Simulation summary

Task: estimate the r²SCAN+rVV10 result for Al7Te10 (space group #155).
Answer: mean atomic volume 32.1 Å^3/atom

Q: What does r²SCAN+rVV10 with HSE06 band edges give for interstitial H in Cs2Ba3Cu2Sb2S10 (space group C2/m)?
A: The (−/+) thermodynamic transition level above the valence band edge is 0.95 eV and the (−/+) thermodynamic transition level below the conduction band edge is 1.46 eV.

Q: What does LAK give for YSc3O6 (space group #31) (remark: doubtful: it includes the strain energy of another functional's geometry)?
A: The ΔE_mix vs. Pnma Sc2O3 and Pnma Y2O3 is 56.48 meV per atom.

Q: What does HSE06 give for a Li dopant on a Zn site in CdZn4Te4S (space group #44) (4d site at (0, 0.41, 0.05))?
A: The (−/0) thermodynamic transition level above the valence band edge is 0.05 eV and the (−/0) thermodynamic transition level below the conduction band edge is 1.97 eV.

Q: What does BEEF-vdW give for the (100) surface of Nb5GaSn2 (space group #15) (10.6 Å thick film)?
A: The work function φ is 4.47 eV.

Q: What does r2SCAN give for ScZnGa (space group P63/mmc)?
A: The G is 67.7 GPa, the E is 163 GPa, the Poisson's coefficient ν is 0.20, the density is 5.76 g/cm³, the bulk modulus (K) is 88.0 GPa and the AU is 0.33.

Task: estimate the r2SCAN result for the (001) surface of Ca3Al2TiO8 (space group #4) (outermost layer Ca2O2, subsurface 2 O, from the bulk band edges).
Answer: surface ionisation energy 4.74 eV

Q: What does r²SCAN+U give for Sr2ZrWO6 (space group #2)?
A: The average Bader charge of Sr is 1.62 e, the average Bader charge of Zr is 2.61 e, the average Bader charge of W is 2.50 e and the average Bader charge of O is -1.39 e.

Q: What does r2SCAN give for the (20-1) surface of Y3ScSi4O14 (space group #3)?
A: The surface energy per unit area is 1.19 J/m^2.

Task: estimate the r²SCAN shifted to the HSE06 gap result for CsSeO3F (space group #14).
Answer: n (E ∥ a, λ = 589 nm) 1.58, index of refraction for b-polarized light (589 nm) 1.60 and refractive index along c* at a wavelength of 589 nm 1.63

Q: What does SOGGA give for CaGeBr6 (space group #225) (same cell size and shape as SrGeBr6)?
A: The theoretical energy gap is 0.00 eV.

Q: What does HSE06 give for a Nb interstitial in monoclinic aluminum niobate?
A: The (4+/5+) thermodynamic transition level above the valence band edge is 1.77 eV, the (4+/5+) thermodynamic transition level below the conduction band edge is 2.90 eV, the (3+/4+) thermodynamic transition level above the valence band edge is 2.06 eV, the (3+/4+) thermodynamic transition level below the conduction band edge is 2.61 eV, the (2+/3+) thermodynamic transition level above the valence band edge is 2.78 eV and the (2+/3+) thermodynamic transition level below the conduction band edge is 1.89 eV.

Task: estimate the HSE06 + spin-orbit coupling result for the Al0.9375Ga0.0625Sb/GaP0.0625Sb0.9375 heterojunction, strained to InAs (001).
Answer: conduction band offset ΔEc (positive if lower in Al0.9375Ga0.0625Sb) -0.431 eV, valence band offset ΔEv (positive if lower in GaP0.0625Sb0.9375) -0.377 eV, theoretical bandgap of Al0.9375Ga0.0625Sb 1.387 eV and theoretical bandgap of GaP0.0625Sb0.9375 0.579 eV

Q: What does r2SCAN give for Ca3Ag4Zn4 (space group #12)?
A: The reflectance at 450 nm is 74 %, the reflectance at 550 nm is 76 %, the reflectance at 633 nm is 78 % and the reflectance at 650 nm is 78 %.

Q: What does GFN1-xTB (tight binding) give for Ga4Al4P3As5 (space group Cm)?
A: The frequency of the lowest Γ-point optical mode (negative values denote imaginary frequencies) is 49.24 cm-1.

Q: What does r2SCAN give for La5Y6Sc (space group #12)?
A: The number of interstitial electrons per formula unit is 0.02.

Q: What does r²SCAN+DMFT at 600 K give for LiV2O4 (space group #227) (double counting: following, bands: r2scan, kelvin: 600)?
A: The change in resistivity ρ on lowering the assumed scattering rate from Γ to Γ/10 is 24 % and the electronic contribution to the thermal conductivity of the paramagnetic phase at 600 K (DMFT) is 2.9 W/(m·K).

Task: estimate the r2SCAN result for holmium arsenide (space group #225).
Answer: absorption cross section per particle volume (C_abs/V) for a small sphere immersed in water, 400 to 700 nm 12 μm²/μm³ and absorption cross section per particle volume (C_abs/V) for a small sphere immersed in water, 700 to 1350 nm 4.1 μm²/μm³

Q: What does WC give for indium arsenate (space group #63)?
A: The frequency of the lowest Γ-point optical mode (negative values denote imaginary frequencies) is 71.79 cm-1.

Q: What does r²SCAN + spin-orbit coupling give for conduction electrons in CaMg2WN4 (space group #31)?
A: The Seebeck coefficient at 300 K and a carrier concentration of 1e+18 cm⁻³ is -574 uV/K, the Seebeck coefficient at 300 K and a carrier concentration of 1e+19 cm⁻³ is -377 uV/K, the Seebeck coefficient at 300 K and a carrier concentration of 1e+20 cm⁻³ is -197 uV/K and the Seebeck coefficient at 300 K and a carrier concentration of 1e+21 cm⁻³ is -103 uV/K.

Q: What does r²SCAN+rVV10 give for PbThF6 (space group #13)?
A: The in-plane electron mass is 1.5 m₀, the density of states effective mass for electrons is 2.2 m₀, the Nc at 300 K is 8.2e+19 cm⁻³, the energy offset of the second conduction band from the first is 0.00 eV, the mh* is 1.8 m₀ and the in-plane mh* is 1.5 m₀.

Task: estimate the r2SCAN result for La4Sc (space group #139).
Answer: lightness (L*) 85, a* value 1, CIE b* -2 and C* 2

Task: estimate the HSE06 + spin-orbit coupling result for conduction electrons in BaSr2O3 (space group #71).
Answer: Seebeck coefficient at 300 K and a carrier concentration of 1e+18 cm⁻³ -486 uV/K, Seebeck coefficient at 300 K and a carrier concentration of 1e+19 cm⁻³ -296 uV/K, Seebeck coefficient at 300 K and a carrier concentration of 1e+20 cm⁻³ -136 uV/K and Seebeck coefficient at 300 K and a carrier concentration of 1e+21 cm⁻³ -35 uV/K

Task: estimate the r2SCAN result for strontium zinc oxide (space group #152).
Answer: Sr-projected ⟨ωph⟩ 131 cm-1, Zn-projected ⟨ωph⟩ 194 cm-1 and O-projected ⟨ωph⟩ 371 cm-1

Q: What does r2SCAN give for Sr5Al6 (space group #187)?
A: The λ_dip (reflectance) is 390 nm and the reflectivity at the dip wavelength is 47 %.

Q: What does r2SCAN give for MgAg6Ga5 (space group C2/m)?
A: The absorptive part of the interband relative permittivity at 0.5 eV is 163, the absorptive part of the interband relative permittivity at 0.75 eV is 76, the absorptive part of the interband relative permittivity at 1 eV is 45, the absorptive part of the interband relative permittivity at 1.25 eV is 32, the absorptive part of the interband relative permittivity at 1.5 eV is 24 and the absorptive part of the interband relative permittivity at 2 eV is 18.

Q: What does r²SCAN+rVV10 give for KErTe2 (space group R-3m)?
A: The ΔEf is -1.64 eV atom⁻¹.

Task: estimate the r²SCAN+rVV10 result for K2TlVSe4 (space group #121).
Answer: Vzz at the K nucleus -2.45 ×10²¹ V/m², K quadrupolar asymmetry parameter ηQ 0.19, magnitude of the K quadrupole coupling constant 3.58 MHz, highest NQR transition frequency for K 1.80 MHz, Vzz at the Tl nucleus -13.3 ×10²¹ V/m² and Tl quadrupolar asymmetry parameter ηQ 0.00

Task: estimate the r2SCAN result for MgHfF6 (space group #225).
Answer: Vzz at the Mg nucleus 0.00 ×10²¹ V/m², Vzz at the Hf nucleus 0.00 ×10²¹ V/m², Vzz at the F nucleus 6.02 ×10²¹ V/m² and F quadrupolar asymmetry parameter ηQ 0.00

Q: What does r2SCAN give for CsPaPuO6 (space group #74)?
A: The energy distance to the next-lowest conduction band with the same spin orientation is 0.04 eV and the mh* is 12 m₀.

Task: estimate the r2SCAN result for SrAgSn3 (space group #63).
Answer: Vzz at the Sr nucleus 0.79 ×10²¹ V/m², Sr quadrupolar asymmetry parameter ηQ 0.68, magnitude of the Sr quadrupole coupling constant 5.79 MHz, highest NQR transition frequency for Sr 0.928 MHz, Vzz at the Ag nucleus -3.65 ×10²¹ V/m² and Ag quadrupolar asymmetry parameter ηQ 0.16

Task: estimate the r2SCAN result for Mn3Cu4Ge2 (space group #189).
Answer: reflectance at 450 nm 50 %, reflectance at 550 nm 54 %, reflectance at 633 nm 57 % and reflectance at 650 nm 58 %